Simulation summary

We ran HSE06 hybrid DFT on La-site Mo (Mo(La)) in a-La40O60 (mean across sites) (remark: this method failed its lab check; a learned potential made the glass) and found that its ε(+3/+2) − E_v is 2.34 eV, its E_c − ε(+3/+2) is 2.44 eV, its ε(+2/+1) − E_v is 2.87 eV, its E_c − ε(+2/+1) is 1.91 eV, its ε(+1/0) − E_v is 3.35 eV and its donor ionization energy (+1/0) is 1.42 eV.
We ran GGA-PBEsol on ordered Pb2CdS1.5Se1.5 [#12] and found that its elastic Debye temperature θ_D is 209.8 K.
We ran r2SCAN+rVV10 on ordered Cs0.625Rb0.375Br [#166] and found that its cesium 5p occupation number per atom is 6.0, its mean energy of the filled cesium 5p states measured from the valence band edge is -6.27 eV, its rubidium 4p occupation number per atom is 6.0, its mean energy of the filled rubidium 4p states measured from the valence band edge is -8.78 eV, its bromine 4p occupation number per atom is 5.8 and its mean energy of the filled bromine 4p states measured from the valence band edge is -0.34 eV.
When HoTl3 [#221] is calculated with r2SCAN meta-GGA, the free-carrier plasma frequency is 6.63 eV, the r.m.s. Fermi speed is 9.75 ×10⁵ m/s and the λ × ρ_0 is 11.8 ×10⁻¹⁶ Ω m².
We ran r2SCAN meta-GGA on CaPt2GaSn [#129] and found that its intensity reflection coefficient at 450 nm is 47 %, its intensity reflection coefficient at 550 nm is 60 %, its intensity reflection coefficient at 633 nm is 69 % and its intensity reflection coefficient at 650 nm is 71 %.
When Ca2PF [Pmmn] is calculated with r2SCAN meta-GGA, the heat of formation is -2.41 eV atom⁻¹.
When a-Ga5Ge25Se70 is calculated with r2SCAN+rVV10 (remark: a learned potential made the glass), the ion-clamped dielectric constant is 6.18 and the static relative permittivity is 8.82.
We ran r2SCAN meta-GGA on Hg(HF2)2 [#70] and found that its avg. Bader vol. (Hg) is 16.6 Å3, its avg. Bader vol. (H) is 0.9 Å3 and its avg. Bader vol. (F) is 14.5 Å3.
When Rb2SrPu2O7 [#39] is calculated with r2SCAN+U, the V_zz(Rb) is -3.25 ×10²¹ V/m², the EFG asymmetry parameter η at the Rb site is 0.21, the absolute value of eQV_zz/h at the rubidium nucleus is 10.5 MHz, the highest NQR transition frequency for Rb is 5.28 MHz, the V_zz(Sr) is 6.02 ×10²¹ V/m² and the EFG asymmetry parameter η at the Sr site is 0.13.
We ran r2SCAN meta-GGA on NaHgF3 [#198] and found that its calculated E_g^dir (with SOC) is 2.05 eV.
We ran HSE06 hybrid DFT on CaZn2Bi2 [#164] and found that its calculated E_gap is 0.00 eV.
We ran r2SCAN meta-GGA on D024 HfPd3 [#194] and found that its interband ε_2 at 0.5 eV is 10, its interband ε_2 at 0.75 eV is 8.4, its interband ε_2 at 1 eV is 11, its interband ε_2 at 1.25 eV is 16, its interband ε_2 at 1.5 eV is 17 and its interband ε_2 at 2 eV is 27.
We ran r2SCAN+U on NaTlPuCl6 [#163] and found that its chlorine 3p occupation number per atom is 5.4 and its mean energy of the filled chlorine 3p states measured from the valence band edge is -1.68 eV.
We ran r2SCAN meta-GGA on Ta5W4Mn [#123] and found that its heat of formation is -0.08 eV atom⁻¹.
When Mg2ZnBN3 [P63/mmc] (-0.75% biaxial strain in the (0001) plane) is calculated with GLLB-SC, the effective mass of electrons is 0.26 mₑ.
We ran GGA-PBEsol on Y2ZrO2 [#139] and found that its electronic density of states near the Fermi level (within about 0.2 eV) is 0.995 states/eV per atom, its G_H is 32.06 GPa, its Hill Young's modulus E_H is 81.49 GPa, its single-crystal elastic constant C11 is 119.8 GPa, its single-crystal elastic constant C12 is 63.14 GPa and its single-crystal elastic constant C13 is 33.66 GPa.